{"compound": "CaPdSeO6", "space_group": "P312", "system": "holes", "method": "r²SCAN with spin–orbit coupling", "Seebeck coefficient (1e+18 cm⁻³ doping, 600 K) [μV/K]": 807, "Seebeck coefficient (1e+19 cm⁻³ doping, 600 K) [μV/K]": 609, "Seebeck coefficient (1e+20 cm⁻³ doping, 600 K) [μV/K]": 411, "Seebeck coefficient (1e+21 cm⁻³ doping, 600 K) [μV/K]": 220}
{"compound": "MgTaN2", "space_group": "#141", "method": "r²SCAN+DMFT at 600 K", "relative DMFT spectral weight of the magnetic ions at the poorer gap edge (taken as 0 for no gap or a gap set by a wide band) [%]": 0.00}
{"compound": "CsTlNiBr6", "space_group": "P312", "method": "r²SCAN+U+rVV10", "electron effective mass for density of states calculations [mₑ]": 0.76, "N_c at 300 K [cm⁻³]": 1.7e+19, "energy separation to the next conduction band of the same spin [eV]": 0.88, "energy offset to the CBM of the other spin channel [eV]": 0.04, "m_h [mₑ]": 3.7, "hole density-of-states effective mass [mₑ]": 7.3}
{"compound": "Rb2CaBe2Se4", "space_group": "#12", "method": "r²SCAN+rVV10", "distance to the convex hull [meV atom⁻¹]": 35, "cohesive energy [eV/atom]": 3.89, "mass density [g/cm3]": 3.97}
{"compound": "Ti4WRu3", "space_group": "#123", "method": "PBEsol", "theoretical band gap [eV]": 0.00}
{"compound": "BaGaBi2", "space_group": "C2/c", "method": "r²SCAN+rVV10", "bandgap calculated with spin–orbit coupling (SOC) [eV]": 0.00}
{"compound": "NiMoCl6", "space_group": "#148", "method": "WC", "theoretical band gap [eV]": 0.00}
{"compound": "half-Heusler HfPdSn", "space_group": "#216", "system": "conduction electrons", "method": "HSE06 with spin–orbit coupling", "Seebeck coefficient (1e+18 cm⁻³ doping, 300 K) [μV/K]": -520, "Seebeck coefficient (1e+19 cm⁻³ doping, 300 K) [μV/K]": -324, "Seebeck coefficient (1e+20 cm⁻³ doping, 300 K) [μV/K]": -144, "Seebeck coefficient (1e+21 cm⁻³ doping, 300 K) [μV/K]": -38}
{"compound": "Ruddlesden-Popper Ba4Zr3S10", "space_group": "#139", "system": "valence-band holes", "method": "HSE06 with spin–orbit coupling", "Seebeck coefficient (1e+18 cm⁻³ doping, 600 K) [μV/K]": 729, "Seebeck coefficient (1e+19 cm⁻³ doping, 600 K) [μV/K]": 531, "Seebeck coefficient (1e+20 cm⁻³ doping, 600 K) [μV/K]": 334, "Seebeck coefficient (1e+21 cm⁻³ doping, 600 K) [μV/K]": 141}
{"compound": "GaCrSnO6", "space_group": "#102", "system": "(101) slab, O termination above GaO, from the bulk band edges", "method": "r2SCAN", "conduction band minimum below the vacuum level [eV]": 7.58}
{"compound": "Y3MoO6", "space_group": "#148", "system": "neutral O vacancy (V_O), 18f position, fractional coordinates 0.03, 0.21, 0.4, oxygen-rich environment", "method": "r²SCAN+U", "total moment difference (final − initial) [μB]": 0.0}
{"compound": "P63/mcm Hf5Si3(10-10) on Pbca PdS2(001)", "method": "r²SCAN+rVV10", "remark": "this method failed a lab check: work of separation", "work per unit area to separate the interface into two free surfaces [J m⁻²]": 3.01}
{"compound": "Cd2Zn2Se3Te", "space_group": "#160", "method": "Stillinger-Weber (force field)", "lowest optical phonon frequency at Γ (imaginary shown as negative) [1/cm]": 49.04}
{"compound": "Mg15Sn", "space_group": "P-6m2", "method": "r2SCAN", "worst-axis resistivity scaling figure of merit ρ_0 × λ [×10⁻¹⁶ Ω m²]": 14.7}
{"compound": "La2(SO4)3", "space_group": "#15", "method": "r2SCAN", "single-crystal elastic constant C11 [GPa]": 119, "single-crystal elastic constant C12 [GPa]": 40.0, "single-crystal elastic constant C13 [GPa]": 15.5, "single-crystal elastic constant C22 [GPa]": 121, "single-crystal elastic constant C23 [GPa]": 35.7, "single-crystal elastic constant C33 [GPa]": 79.4}
{"compound": "Zr(HPO4)2", "space_group": "#110", "method": "r2SCAN", "Zr-projected mean phonon frequency [1/cm]": 238, "H-projected mean phonon frequency [1/cm]": 1644, "P-projected mean phonon frequency [1/cm]": 652, "O-projected mean phonon frequency [1/cm]": 495}
{"compound": "Cs2PbHgCl6", "space_group": "#225", "method": "HSE06", "theoretical band gap [eV]": 2.22}
{"compound": "Hf2S2SeTe", "space_group": "#8", "method": "HSE06+D3(BJ)", "remark": "doubtful: it includes the strain energy of another functional's geometry", "ΔH_f [eV/atom]": -1.54}
{"compound": "Y4As3N", "space_group": "#221", "method": "vdW-DF2", "remark": "doubtful: the cell and its end members may not have kept one structure", "energy relative to the composition-weighted average of YN and YAs in their Fm-3m forms [meV atom⁻¹]": 294.3}
{"compound": "Mg4Pt2PdAu", "space_group": "#166", "system": "Ga at the Pt position (Ga_Pt), 1 out of 8", "method": "PBEsol", "substitutional energy [eV]": 1.18}
{"compound": "Sr2Al3Ge", "space_group": "#25", "method": "r2SCAN", "DOS at the Fermi level [per eV per atom]": 0.30}
{"compound": "BiCdSe2I", "space_group": "#12", "system": "valence-band holes", "method": "r²SCAN with spin–orbit coupling", "remark": "The undoped crystal's own electrons and holes change the coefficient by 10 μV/K or more up to 10¹⁸ per cm³ at 900 K, and the second set's often at heavier doping and lower temperature too. Those values hang on the gap, and on giving electrons and holes the same relaxation time. r2SCAN usually makes a gap too narrow. HSE06 gives these bands a gap of 1.58 eV", "Seebeck coefficient (1e+18 cm⁻³ doping, 300 K) [μV/K]": 565, "Seebeck coefficient (1e+19 cm⁻³ doping, 300 K) [μV/K]": 374, "Seebeck coefficient (1e+20 cm⁻³ doping, 300 K) [μV/K]": 222, "Seebeck coefficient (1e+21 cm⁻³ doping, 300 K) [μV/K]": 105}
{"compound": "Li4Zn(PO4)2", "space_group": "#14", "method": "r2SCAN", "pressure derivative of the band gap [meV/GPa]": 56.2, "theoretical band-gap deformation potential dE_g/d ln V [eV]": -3.66, "theoretical hydrostatic deformation potential of the lowest direct gap (dE/d ln V) [eV]": -3.66, "K [GPa]": 65.2}
{"compound": "m-HfO2", "system": "O vacancy (V_O), at (0.43, 0.17, 0.66) on a 4e lattice site", "method": "r²SCAN with HSE06 band edges", "remark": "further charges may be stable", "ZPL (h⁺ capture at q = +1) [eV]": 3.54, "lattice relaxation energy for hole capture by the +1 charge state [eV]": 1.18, "⟨ħω⟩ (h⁺ capture, initial q = +1) [meV]": 48, "Huang–Rhys factor S (lower bound, hole capture, q = +1)": 24.5, "vertical emission energy for radiative hole capture by the +1 state [eV]": 2.36}